{"compound": "Co4LuYGe4", "space_group": "#65", "method": "r2SCAN", "average nearest-neighbor distance around Lu (CN = 16) [angstrom]": 3.107}